Computed values

According to hybrid DFT (HSE06), a 2D sheet of ScSbSeTe₂ has a calculated min. direct gap of 1.429 eV.

At the r²SCAN+rVV10 level, Ba2P7Cl (space group P21/m) shows a modulus of rigidity of 17 GPa and a Young's modulus of 43 GPa.

At the DFT (r2SCAN) level, tetragonal Ni₃Be (space group P4/mmm) shows a formation energy per atom of -0.2 eV/atom.

According to DFT (r2SCAN), cubic BaLaMgTaO₆ (space group F-43m) has a volumetric mass density of 7.36 g/cm3, a decomposition energy ΔE_d (compound minus competing phases) of 57 meV atom⁻¹ and an atomization energy per atom of 6.60 eV/atom.

At the PET-OMAD-S (machine-learned potential) level, galena (PbS) (+3% biaxial strain in the (001) plane) shows an E(ε) − E(0) of 18.92 meV atom⁻¹ and a mean in-plane stress (negative in compression) of 3.620 GPa.

At the hybrid DFT (HSE06) level, Be2B2PN5 (space group C2) shows a calculated minimum vertical gap between the valence and conduction bands of 5.23 eV.

At the AM05 level, hexagonal close-packed Y shows a lowest optical phonon frequency at Γ (imaginary shown as negative) of 90.34 cm-1.

At the vdW-DF3-opt2 level, rhombohedral Bi₂CdTcO₆ (space group R3) shows a volume per atom of 14 Å^3/atom.

At the DFT (r2SCAN) level, tetragonal GdTaGe (space group P4/nmm) shows a volume per atom of 21 Å^3/atom.

According to hybrid DFT (HSE06), monoclinic Hg₂WO₄ (space group C2/c) has a calculated energy band gap of 2.6 eV.

At the DFT (PBE) level, cubic LiGdPdGe (space group F-43m) shows a calculated minimum vertical gap between the valence and conduction bands of 0.53 eV.

At the DFT (PBEsol) level, Ba5Zr2O9 (space group P2/c) (temperature: 300) shows a lattice thermal conductivity along the most conductive direction at 300 K from the Boltzmann transport equation with PBEsol of 1.68 W m-1 K-1, an orientation-averaged κ_ph at 300 K with all elements monoisotopic, from PBEsol Boltzmann transport of 1.36 W m-1 K-1, a relative contribution of four-phonon processes to the scattering of heat-carrying modes at 300 K, from the Boltzmann transport equation with the PBEsol functional of 10 % and a phonon mean free path at 50% cumulative lattice thermal conductivity at 300 K (BTE, PBEsol) of 9.2 nm.